Simulation summary

Cs2KBi [P63/mmc, hexagonal], temperature: 600 by self-consistent phonons (a learned potential corrected by r2SCAN+rVV10, on DFT's structure as the potential relaxed it when warm) -> SCPH lowest static phonon frequency of the superlattice at 600 K with an interatomic potential corrected to the r2SCAN level 14 cm-1, static frequency of the softest cell-doubling mode at 600 K (SCPH, r2SCAN-corrected potential) 14 cm-1, static frequency of the lowest-lying zone-centre optic mode at 600 K by SCPH with an interatomic potential corrected to the r2SCAN level 23 cm-1, degree of anharmonicity at 600 K (SCPH, machine-learned potential corrected to r2SCAN+rVV10) 0.85, SCPH phonon free energy at 600 K using a machine-learned potential corrected to r2SCAN -324.1 meV per atom, SCPH phonon entropy S_ph(600 K) from an ML potential with an r²SCAN correction 308.4 J/(mol K)